First-principles data

## ScNiPtSn in F-43m, tin-119 Mössbauer spectra
DFT-r2SCAN results
isomer shift against CaSnO3 or SnO2 (Sn): 1.31 mm/s
quadrupole splitting (Sn): 0.00 mm/s

## Pd7SnSb2 in I4/mmm, tin-119 Mössbauer spectra
DFT-r2SCAN results
isomer shift against CaSnO3 or SnO2 (Sn): 1.60 mm/s
quadrupole splitting (Sn): 0.18 mm/s
field gradient Vzz (Sn): -2.21 ×10²¹ V/m²
field gradient's asymmetry (Sn): 0.00

## Mg3Pd3Sn in Cmmm, tin-119 Mössbauer spectra
DFT-r2SCAN results
isomer shift against CaSnO3 or SnO2 (Sn): 1.66 mm/s
quadrupole splitting (Sn): 0.65 mm/s
field gradient Vzz (Sn): -7.57 ×10²¹ V/m²
field gradient's asymmetry (Sn): 0.51

## ZrTi2SnC in P4/mmm, 119Sn Mössbauer spectrum
DFT-r2SCAN results
isomer shift against CaSnO3 or SnO2 (Sn): 1.56 mm/s
quadrupole splitting (Sn): -0.59 mm/s
field gradient Vzz (Sn): 7.13 ×10²¹ V/m²
field gradient's asymmetry (Sn): 0.11